With r2SCAN meta-GGA, we obtain for GaAl2P3 [Cc] (remark: signs depend on the cell's orientation) a r23 of -0.57 pm/V, a r13 of -0.56 pm/V, a r31 of -0.01 pm/V and a r53 of 0.00 pm/V.

With r2SCAN and r2SCAN+rVV10, we obtain for Ag3TaSe2S2 [Cmm2, No. 35] (remark: signs depend on the cell's orientation) a r33 of 0.70 pm/V, a r51 of -0.52 pm/V, a r23 of 0.30 pm/V, a r13 of -0.26 pm/V and a r42 of 0.13 pm/V.

Calculations on sphalerite-type cadmium selenide with r2SCAN and r2SCAN+rVV10 (remark: signs depend on the cell's orientation) yield a r41 of -4.03 pm/V.

Calculations on chalcopyrite copper aluminum ditelluride with r2SCAN and r2SCAN+rVV10 (remark: signs depend on the cell's orientation) yield a r41 of -2.19 pm/V and a r63 of -2.08 pm/V.

With r2SCAN and r2SCAN+rVV10, we obtain for Ba2MgBiSb [Cmc21, No. 36] (remark: signs depend on the cell's orientation) a r23 of 2.21 pm/V, a r42 of 1.64 pm/V, a r33 of -1.09 pm/V, a r13 of 0.75 pm/V and a r51 of 0.18 pm/V.

With r2SCAN and r2SCAN+rVV10, we obtain for CsTmSiS4 [P212121] (remark: signs depend on the cell's orientation) a r52 of 0.70 pm/V, a r63 of 0.30 pm/V and a r41 of 0.21 pm/V.

Calculations on SrCaZnSbAs [Cmc21, No. 36] with r2SCAN and r2SCAN+rVV10 (remark: signs depend on the cell's orientation) yield a r42 of 0.79 pm/V, a r23 of 0.22 pm/V, a r13 of -0.20 pm/V, a r51 of 0.16 pm/V and a r33 of 0.10 pm/V.

With r2SCAN meta-GGA, we obtain for SrAl2(PO4)2F2 [P212121, No. 19] (remark: signs depend on the cell's orientation) a r63 of 0.39 pm/V, a r41 of -0.34 pm/V and a r52 of 0.16 pm/V.